Simulation summary

Crystal; Symmetry; Functional; Remark; ε_s
K2LiSb; Cmcm; DFT (PBE); doubtful; 13
stillwellite-type SrBPO5; -; r²SCAN+rVV10; -; 8